DFT (r2SCAN) predicts that M-YNbO4 has a pressure coefficient of the band gap dE_g/dP of -5.6 meV/GPa, a computed volume deformation potential of the band gap a_V of 0.82 eV and a bulk modulus −V(∂P/∂V) of 148 GPa.
DFT (r2SCAN) predicts that Sr2ScOsO6 [P21/c] has a pressure coefficient of the band gap dE_g/dP of -8.1 meV/GPa, a computed volume deformation potential of the band gap a_V of 1.37 eV, a computed dE_g^dir/d ln V of 1.10 eV, a relative change in magnetic moment per unit volumetric strain, (dM/M)/(dV/V) of 0.15 and a bulk modulus −V(∂P/∂V) of 169 GPa.
r2SCAN+U predicts that BaNi4O8 [R-3m, no. 166] has a pressure coefficient of the band gap dE_g/dP of -12.9 meV/GPa, a computed volume deformation potential of the band gap a_V of 1.21 eV, a computed dE_g^dir/d ln V of 1.33 eV, a relative change in magnetic moment per unit volumetric strain, (dM/M)/(dV/V) of -0.15 and a bulk modulus −V(∂P/∂V) of 94.0 GPa.
DFT (r2SCAN) predicts that BaRuSbO6 [P312, no. 149] has a pressure coefficient of the band gap dE_g/dP of -4.4 meV/GPa, a computed volume deformation potential of the band gap a_V of 0.40 eV, a computed dE_g^dir/d ln V of 0.16 eV, a relative change in magnetic moment per unit volumetric strain, (dM/M)/(dV/V) of 0.04 and a bulk modulus −V(∂P/∂V) of 90.9 GPa.